## HgAs₂ (P-3m1, #164)
HSE06+D3 results
magnetic moment: 0.00 μB per formula unit

## Mn5W (C2/m)
PBEsol results
remark: another spin order may be lower
magnetic moment: 4.94 μB per formula unit

## Cd₂FeHgTe₄ (Pmm2, #25)
HSE06 results
magnetic moment: 0.00 μB per formula unit

## Nb7B2 (P4/mbm)
r2SCAN results
magnetic moment: 0.00 μB per formula unit